{"formula": "LaYI2Cl4", "sg": "R32", "xc": "r2SCAN+U, at the ground state's structure", "estimated depth of the Ce³⁺ 5d level below the conduction band edge [eV]": 0.79}
{"formula": "CaBiO2Cl", "sg": "P21/m", "xc": "PBEsol, at the ground state's structure", "estimated depth of the Ce³⁺ 5d level below the conduction band edge [eV]": 0.07}
{"formula": "CaZn(CO3)2", "sg": "P-4", "xc": "PBEsol, at the ground state's structure", "estimated depth of the Ce³⁺ 5d level below the conduction band edge [eV]": 0.66}